compound, space group, system, theory, remark, result
6H-zinc(II) sulfide, P63mc, "P-for-S substitution, site 2b at 1/3 2/3 0.29", HSE, further charges may be stable, free-to-bound emission linewidth at 300 K (electron capture in charge state 0) 0.39 eV
In2Ni3S2, R-3m, -, r²SCAN, -, barycentre of the filled part of the S 3p band referenced to the Fermi energy -4.81 eV
Ce2K3S6Th, C2/m, -, r²SCAN+rVV10, -, first-neighbor distance r(Th–S) 2.82 Å; first-neighbor distance r(Ce–S) 2.89 Å; first-neighbor distance r(K–S) 3.17 Å
amorphous Si29.7Ca14O22.6N33.8, -, -, r²SCAN+rVV10, a learned potential made the glass, average Born effective charge of Ca 2.41 e; average Born effective charge of N -2.35 e; average Born effective charge of O -2.01 e; average Born effective charge of Si 3.08 e
CoH5Zr2, P4/ncc, -, r²SCAN, -, heat of formation -0.47 eV per atom
Mg5In6Al, Immm, -, r²SCAN, -, "intraband plasma frequency 8.13 eV; Fermi-surface rms average of vF 12.4 ×10⁵ m/s; bulk resistivity × electron mean free path 9.60 ×10⁻¹⁶ Ω m²; ħω_p,min 7.59 eV; maximum Drude plasma frequency 8.48 eV; ρλ product along the best axis 8.89 ×10⁻¹⁶ Ω m²"
AlGaHfZn, Pmmm, -, r²SCAN, -, σ_abs/V for a small spherical nanoparticle in water at λ = 400–700 nm 9.6 μm²/μm³; σ_abs/V for a small spherical nanoparticle in water at λ = 700–1350 nm 7.2 μm²/μm³
Pb6SeTe5, C2/m, -, r²SCAN, without LO-TO splitting, highest phonon wavenumber at q = 0 (without LO–TO splitting) 112 cm-1
Al4Ca2PdPt3, P-4m2, -, r²SCAN, -, average Bader volume per Ca atom 13.6 Å^3; average Bader volume per Pd atom 24.7 Å^3; average Bader volume per Pt atom 35.0 Å^3; average Bader volume per Al atom 7.6 Å^3
Ca2Sr, Pmmn, -, r²SCAN, -, crystallographic density Dx 1.95 g/cc
Au2CaSe4Sn, I222, -, r²SCAN and r²SCAN+rVV10, signs depend on the cell's orientation, purely electronic Pockels coefficient r52 -1.00 pm/V; purely electronic Pockels coefficient r63 -1.17 pm/V; purely electronic Pockels coefficient r41 -1.39 pm/V
Ag4InS8Y3, R-3m, -, r²SCAN+rVV10, -, square root of the c-axis mean-square displacement (MSD) of S at 298 K 0.111 Å; rms vibrational amplitude of sulfur in a direction perpendicular to c at 298 K 0.114 Å